{"compound": "Li2ZnSiS4", "space_group": "I-4", "method": "r²SCAN+rVV10", "unit cell volume [Å³]": 305.4, "number of atoms in the cell": 16, "volume per atom [Å³]": 19.09}
{"compound": "rhombohedral GaCr(BO₃)₂", "space_group": "R3̄, rhombohedral", "method": "r²SCAN+U", "unit cell volume (hexagonal axes) [Å³]": 258.9, "number of atoms in the cell": 30, "volume per atom [Å³]": 8.630}
{"compound": "zinc-blende SiGe", "space_group": "F-43m", "method": "rSCAN", "unit cell volume (8 atoms) [Å³]": 171.2}
{"compound": "rhombohedral CoRuF₆", "space_group": "R3̄, rhombohedral", "method": "r²SCAN+U", "unit cell volume (hexagonal axes, 24 atoms) [Å³]": 299.0}
{"compound": "orthorhombic V₂PtB₂", "space_group": "Cmmm, orthorhombic", "method": "DFT-r2SCAN", "unit cell volume (10 atoms) [Å³]": 104.1, "volume per atom [Å³]": 10.41}
{"compound": "rhombohedral CsClO₃", "space_group": "R3m, rhombohedral", "method": "DFT-r2SCAN", "unit cell volume (hexagonal axes, 15 atoms) [Å³]": 294.4}
{"compound": "cubic TmIn₃", "space_group": "Pm3̄m, cubic", "method": "DFT-r2SCAN", "unit cell volume (4 atoms) [Å³]": 98.10}
{"compound": "iron pyrite (FeS₂)", "method": "MACE-MPA-0 (a learned potential that was trained on PBE), at its own relaxed structure and not DFT's", "unit cell volume (Z = 4) [Å³]": 159.0, "volume per atom [Å³]": 13.25}
{"compound": "ZrGa2-type TiAl₂", "method": "DFT-r2SCAN", "unit cell volume [Å³]": 188.5, "number of atoms in the cell": 12}
{"compound": "V2CoAl", "space_group": "Immm", "method": "DFT-r2SCAN", "unit cell volume (8 atoms) [Å³]": 98.63}
{"compound": "orthorhombic YSc₃InN₅", "space_group": "Imm2, orthorhombic", "method": "PET-OMAD-S (machine-learned potential)", "unit cell volume [Å³]": 241.3, "number of formula units Z": 2, "volume per atom [Å³]": 12.07}
{"compound": "trigonal Mg₂SSe", "space_group": "P3m1, trigonal", "method": "DFT-PBEsol", "unit cell volume [Å³]": 97.06, "number of formula units Z": 1, "volume per atom [Å³]": 24.27}
{"compound": "In2TeS5", "space_group": "P-1", "method": "r²SCAN+rVV10", "unit cell volume [Å³]": 420.8, "number of atoms in the cell": 16}
{"compound": "tetragonal Ta₂W", "space_group": "I4/mmm, tetragonal", "method": "DFT-r2SCAN", "unit cell volume [Å³]": 103.4, "number of formula units Z": 2}
{"compound": "cubic LuRu", "space_group": "Pm3̄m, cubic", "method": "r²SCAN+rVV10", "unit cell volume (Z = 1) [Å³]": 35.84, "volume per atom [Å³]": 17.92}
{"compound": "PdAuIn8", "space_group": "C222", "method": "DFT-PBEsol", "unit cell volume [Å³]": 473.6, "number of atoms in the cell": 20, "volume per atom [Å³]": 23.68}
{"compound": "orthorhombic AgCuVO₄", "space_group": "Pnma, orthorhombic", "method": "r²SCAN+U", "unit cell volume [Å³]": 334.0, "number of atoms in the cell": 28}
{"compound": "Ba2CaRu3O9", "space_group": "R-3m", "method": "DFT-PBEsol", "unit cell volume (hexagonal axes) [Å³]": 583.2, "number of atoms in the cell": 45}
{"compound": "monoclinic Bi₂Se₂Te", "space_group": "C2/m, monoclinic", "method": "vdW-DF", "unit cell volume (10 atoms) [Å³]": 346.8}
{"compound": "monoclinic Rb₃AgF₆", "space_group": "P2₁/c, monoclinic", "method": "DFT-r2SCAN", "unit cell volume [Å³]": 392.0, "number of formula units Z": 2}
{"compound": "orthorhombic As₂TeO₆", "space_group": "Aea2, orthorhombic", "method": "DFT-r2SCAN", "unit cell volume (Z = 4) [Å³]": 490.7, "volume per atom [Å³]": 13.63}
{"compound": "tetragonal YAgNiB₂C", "space_group": "I4̄m2, tetragonal", "method": "SevenNet-l3i5 (machine-learned potential)", "unit cell volume (Z = 2) [Å³]": 149.3}
{"compound": "wurtzite HgTe", "space_group": "P6₃mc, hexagonal", "method": "DFT-r2SCAN", "unit cell volume [Å³]": 142.2, "number of formula units Z": 2, "volume per atom [Å³]": 35.55}
{"compound": "trigonal ZnO", "space_group": "P3m1, trigonal", "method": "B3PW91", "unit cell volume [Å³]": 145.0, "number of formula units Z": 6}